Task: estimate the PBEsol+DMFT result for MnYCsCl6 (P-31c, trigonal).
Answer: largest paramagnetic-state d-shell local moment at long times 4.878 μ_B and maximum instantaneous local moment of a d shell 4.890 μ_B

Task: estimate the PBEsol+DMFT result for TiHf2N (Immm, orthorhombic).
Answer: largest paramagnetic-state d-shell local moment at long times 0.096 μ_B, maximum instantaneous local moment of a d shell 1.548 μ_B and quasiparticle mass renormalisation 1.094

Task: estimate the PBEsol+DMFT result for Ir3Cr (Pm-3m, cubic) ((110) plane strained biaxially by +0.75%).
Answer: largest paramagnetic-state d-shell local moment at long times 1.117 μ_B, maximum instantaneous local moment of a d shell 2.322 μ_B and quasiparticle mass renormalisation 1.805

Task: estimate the PBEsol+DMFT result for RuO2 (P42/mnm) (-2.25% biaxial strain in the (001) plane).
Answer: largest paramagnetic-state d-shell local moment at long times 0.517 μ_B, maximum instantaneous local moment of a d shell 1.621 μ_B and quasiparticle mass renormalisation 1.536

Q: What does PBEsol+DMFT give for a zinc-on-aluminum substitution in AlFe2Mn (I4/mmm, tetragonal) (substituted fraction x = 1/8)?
A: The largest paramagnetic-state d-shell local moment at long times is 2.283 μ_B and the maximum instantaneous local moment of a d shell is 2.765 μ_B.

Q: What does PBEsol+DMFT give for RuAg2SOF4 (Cm)?
A: The largest paramagnetic-state d-shell local moment at long times is 0.000 μ_B and the maximum instantaneous local moment of a d shell is 1.403 μ_B.

Q: What does PBEsol+DMFT give for Mn5B2Si (I4/mcm)?
A: The largest paramagnetic-state d-shell local moment at long times is 1.090 μ_B, the maximum instantaneous local moment of a d shell is 2.168 μ_B and the quasiparticle mass renormalisation is 2.307.

Q: What does PBEsol+DMFT give for Ag2NiAu (P4/mmm) (at 3 GPa)?
A: The largest paramagnetic-state d-shell local moment at long times is 0.445 μ_B and the maximum instantaneous local moment of a d shell is 1.002 μ_B.